Simulation summary

r2SCAN+rVV10 with HSE06 band edges gives the Co$_3$O$_4$ (110)/AlGaAs$_2$ (112) [zincblende (110)] heterojunction a valence offset (film less substrate) of -1.61 eV and a conduction offset (film less substrate) of -0.16 eV.